Calculated properties

wurtzite InN in P63mc | MACE-MPA-0+D3(BJ) (machine-learned potential) | unit cell volume: 63.24 Å³ | number of atoms in the cell: 4 | volume per atom: 15.81 Å³
trigonal AlO3Pb in P-31m | MACE-MPA-0 (machine-learned potential) | unit-cell volume: 163.0 Å³ | number of atoms in the cell: 10